compound & symmetry & case & method & result \\
\hline
WRh3 on Si(111) & - & - & r²SCAN & interface energy -1.19 J/m² \\
CsRb$_{2}$NpF$_{6}$ & C2/m, no. 12 & - & r2SCAN+U & formation energy -3.37 eV per atom \\
BaAgIn2Ga & I4mm & - & r²SCAN & interband ε2 (0.5 eV) 20; interband ε2 (0.75 eV) 15; interband ε2 (1 eV) 19; interband ε2 (1.25 eV) 25; interband ε2 (1.5 eV) 28; interband ε2 (2 eV) 17 \\
ZnBeS2 & Cm & at 600 K & r²SCAN & frequency below which heat is carried (50%) 57 cm-1; frequency below which heat is carried (90%) 152 cm-1 \\
Zr$_{5}$Al & Cm, no. 8 & - & r²SCAN & states at the Fermi level per eV per atom of its element (Zr 4d) 0.83; states at the Fermi level per eV per atom of its element (Al 3p) 0.26 \\
NaHgF$_{3}$ & P2$_{1}$3, no. 198 & - & r²SCAN & mean phonon frequency (Na) 203 cm-1; mean phonon frequency (Hg) 87 cm-1; mean phonon frequency (F) 229 cm-1 \\
Cs₂ThI₆ & P3̄m1, no. 164 & - & HSE06 & theoretical band gap 3.98 eV \\
pyrochlore yttrium pyrogermanate & - & at 300 K & r²SCAN & cubic forces at classical thermal displacements percent of harmonic 12; four phonon percent of heat carrying phonons scattering 8; tunnelling percent of conductivity 8 \\